Calculated properties

Sc6Co5Rh [Cmmm]
functional: DFT-r2SCAN
site-projected magnetic moment of Rh: -0.14 μ_B